Computed values

Calculations on a (0001)-oriented surface of Mg2RuSn (P63/mmc) (8.6 Å thick film) with PBEsol+DMFT yield an electronic heat capacity coefficient γ of 5.648 mJ/(mol K²).

With PBEsol+DMFT, we obtain for NiCuAl2 (Fm-3m) an electronic heat capacity coefficient γ of 2.072 mJ/(mol K²).